Simulation summary

Task: estimate the r²SCAN result for CuAlGeS4 (#82).
Answer: magnetic moment 0.00 μB per formula unit

Q: What does r²SCAN give for AlTa11N12 (R32) (remark: the magnetic order is undecided)?
A: The total magnetic moment per formula unit is 1.19 μB.

Q: What does r²SCAN give for CsThRu4As4 (#123)?
A: The magnetic moment is 0.00 μB per formula unit.

Task: estimate the r2SCAN+rVV10 result for Pr2TeS (R3m) (remark: 4f moments left out).
Answer: net magnetic moment 0.00 μB/formula unit

Task: estimate the r²SCAN result for MoZn9 (#65).
Answer: net magnetic moment 0.00 μB/formula unit

Task: estimate the rev-vdW-DF2 result for Hf2ZrVSe8 (#12) (remark: another spin order may be lower).
Answer: net magnetic moment 1.14 μB/formula unit

Task: estimate the r²SCAN result for YNbF6 (#194) (remark: the magnetic order is undecided).
Answer: net magnetic moment 1.00 μB per formula unit

Q: What does r²SCAN give for ScGeTe (#129)?
A: The magnetic moment is 0.00 μB/formula unit.

Q: What does PBE+U give for NaYVO4 (Pbcm)?
A: The total magnetic moment is 0.00 μB per formula unit.

Task: estimate the HSE06 result for PuZn2 (#227) (remark: other calculations of this phase find no net moment).
Answer: magnetic moment per formula unit 5.57 μB

Q: What does PBE give for Fe2CuNi (#156) (remark: another spin order may be lower)?
A: The net magnetic moment is 5.70 μB per formula unit.

Task: estimate the r²SCAN result for CrMoN4 (#187).
Answer: net magnetic moment 0.00 μB per formula unit

Task: estimate the r²SCAN result for Li2B3C2N (#63).
Answer: magnetic moment per formula unit 0.00 μB

Task: estimate the PBE+U result for CaPb2V2O7 (#36).
Answer: magnetic moment per formula unit 0.00 μB

Task: estimate the HSE06 result for RuW7Si16O48 (C2).
Answer: magnetic moment 0.00 μB/formula unit

Task: estimate the r2SCAN+U result for ZnFe2(SeO4)4 (#2) (remark: the magnetic order is undecided).
Answer: total spin moment 3.33 μB per formula unit

Task: estimate the r2SCAN+rVV10 result for Rb4Li2CdTe4 (Amm2).
Answer: net magnetic moment 0.00 μB/formula unit

Q: What does r2SCAN+SOC give for ScCr2Ge2 (#139)?
A: The magnetic moment per formula unit is 0.00 μB.

Q: What does r2SCAN+rVV10 give for Tl2HfS3 (#11)?
A: The total magnetic moment is 0.00 μB per formula unit.

Task: estimate the r²SCAN result for ZrSnTe4 (#10).
Answer: total spin moment per formula unit 0.00 μB

Task: estimate the r²SCAN result for SrSiB2O6 (#1).
Answer: magnetic moment 0.00 μB per formula unit

Q: What does PBEsol+SOC give for MgV2F6 (#12) (remark: not the ground state)?
A: The magnetic moment per formula unit is 6.00 μB.

Q: What does r²SCAN give for ZrTiGe2 (#63)?
A: The net magnetic moment is 0.2 μB per formula unit.

Task: estimate the PBE result for VIr8 (#139).
Answer: total spin moment 0.00 μB per formula unit